Simulation summary

r2SCAN predicts that MnAu3 in I4/mmm has a (ρλ)_max (worst transport axis) of 28.0 ×10⁻¹⁶ Ω m².

r2SCAN predicts that Zn5Ga6 in C2/m has a (ρλ)_max (worst transport axis) of 17.9 ×10⁻¹⁶ Ω m².

r2SCAN gives LaNi6Ge4 in P-6m2 a (ρλ)_max (worst transport axis) of 21.6 ×10⁻¹⁶ Ω m².

r2SCAN predicts that AgPdF4 in I4/mcm has a (ρλ)_max (worst transport axis) of 93.2 ×10⁻¹⁶ Ω m² and a spin polarisation of the current of -99 %.